| Compound | Symmetry | Method | States at the Fermi level [per eV per atom] |
|---|---|---|---|
| Y2PSe | R-3m | DFT-r2SCAN | 0.33 |